Formula  Space group  Theory  Mean spins with what they induce (Cr) [μB]
Tl3CrS3  P2_1/m, No. 11  r²SCAN+rVV10  3